Calculated properties

Formula; Symmetry; Case; Method; Result
Zn₃PtZr; P2₁/m; -; DFT-r2SCAN; "energy above the ground-state hull 82 meV per atom; cohesive energy Ec 3.66 eV per atom; DOS at EF 0.46 per eV per atom; band-structure Sommerfeld coefficient γ_band 5.40 mJ/(mol K²); density 10.18 g/cm^3; formation energy E_f calculated with spin–orbit coupling (SOC) -0.493 eV per atom"
Sr2Pt3ZnGe4; P-4m2; -; DFT-r2SCAN; "energy above the ground-state hull 11 meV per atom; cohesive energy Ec 4.52 eV per atom; DOS at EF 0.39 per eV per atom; band-structure Sommerfeld coefficient γ_band 9.1 mJ/(mol K²); density 9.39 g/cm^3; formation energy E_f calculated with spin–orbit coupling (SOC) -0.741 eV per atom"
Pt₃Pd₂Ir; C2/m; -; DFT-r2SCAN; "energy above the ground-state hull 51 meV per atom; cohesive energy Ec 5.37 eV per atom; DOS at EF 1.57 per eV per atom; band-structure Sommerfeld coefficient γ_band 22.14 mJ/(mol K²); density 18.36 g/cm^3; formation energy E_f calculated with spin–orbit coupling (SOC) 0.012 eV per atom"
BeCdSSe; Pmm2; -; PET-OMAD-S (machine-learned potential); "minimum optical phonon frequency ω_min at the Γ point (imaginary modes negative) 82.68 cm^-1; mean linear expansion coefficient α at room temperature 6.170 ppm/K; Grüneisen parameter at room temperature 0.702; Cp(300 K) 87.52 J/(mol K); S at 298.15 K 117.08 J/(mol K)"
TaS₄; P4/mcc; -; DFT-PBEsol; "minimum optical phonon frequency ω_min at the Γ point (imaginary modes negative) 130.5 cm^-1; mean linear expansion coefficient α at room temperature 9.665 ppm/K; Grüneisen parameter at room temperature 1.069; Cp(300 K) 112.30 J/(mol K); S at 298.15 K 127.00 J/(mol K)"
Ni₂ScCaSi₄; Amm2; -; DFT-r2SCAN; "energy above the ground-state hull 10 meV per atom; cohesive energy Ec 4.94 eV per atom; DOS at EF 0.33 per eV per atom; band-structure Sommerfeld coefficient γ_band 6.24 mJ/(mol K²); density 4.17 g/cm^3"
WIrCo2; Cmcm; +0.8% biaxial strain in the (010) plane; PBEsol+DMFT; γel 14.356 mJ/(mol K²)
CoMn₃Hf₄; P2/m; -; DFT-r2SCAN; "energy above the ground-state hull 111 meV per atom; cohesive energy Ec 5.08 eV per atom; DOS at EF 0.73 per eV per atom; band-structure Sommerfeld coefficient γ_band 13.84 mJ/(mol K²); density 11.25 g/cm^3; formation energy E_f calculated with spin–orbit coupling (SOC) -0.108 eV per atom"
Ba3Mg7In4; C2/m; -; DFT-r2SCAN; "energy above the ground-state hull 33 meV per atom; cohesive energy Ec 2.29 eV per atom; DOS at EF 0.53 per eV per atom; band-structure Sommerfeld coefficient γ_band 17.4 mJ/(mol K²); density 4.16 g/cm^3"
Al₂CaBa₂As₄; C2/m; -; DFT-PBEsol; "minimum optical phonon frequency ω_min at the Γ point (imaginary modes negative) 53.90 cm^-1; mean linear expansion coefficient α at room temperature 14.06 ppm/K; Grüneisen parameter at room temperature 1.274; Cp(300 K) 214.92 J/(mol K); S at 298.15 K 326.61 J/(mol K)"
Cu₄SrBa; Immm; -; DFT-r2SCAN; "energy above the ground-state hull 47 meV per atom; cohesive energy Ec 3.24 eV per atom; DOS at EF 0.38 per eV per atom; band-structure Sommerfeld coefficient γ_band 5.28 mJ/(mol K²); density 5.70 g/cm^3"
CoZn₂F₆; P4₂/mnm; -; PET-OMat, harmonic, on a structure that the potential relaxed and DFT didn't; "upper-to-lower edge frequency ratio of the lowest phonon band gap (machine-learning potential, 1 if no gap) 1; EZP (ML potential) 45.5 meV per atom; S_vib (298 K, MLIP) 230.4 J/(mol K)"